First-principles data

Q: What does DFT-r2SCAN give for ordered CaZn2Ge0.5Si1.5 in P-4m2, no. 115?
A: The mean atoms-in-molecules (AIM) charge on Ca is 1.41 e, the mean atoms-in-molecules (AIM) charge on Zn is -0.01 e, the mean atoms-in-molecules (AIM) charge on Ge is -0.49 e and the mean atoms-in-molecules (AIM) charge on Si is -0.77 e.

Q: What does r2SCAN+rVV10 give for YbBr2 in Pbcn, no. 60?
A: The mean atoms-in-molecules (AIM) charge on Yb is 1.55 e and the mean atoms-in-molecules (AIM) charge on Br is -0.78 e.

Task: estimate the r2SCAN+rVV10 result for Fr2TlInBr6 in Fm-3m.
Answer: mean atoms-in-molecules (AIM) charge on Fr 0.88 e, mean atoms-in-molecules (AIM) charge on Tl 0.69 e, mean atoms-in-molecules (AIM) charge on In 1.51 e and mean atoms-in-molecules (AIM) charge on Br -0.66 e

Task: estimate the DFT-r2SCAN result for Ni9CuGe2 in P4/mmm.
Answer: mean atoms-in-molecules (AIM) charge on Ni -0.05 e, mean atoms-in-molecules (AIM) charge on Cu 0.04 e and mean atoms-in-molecules (AIM) charge on Ge 0.21 e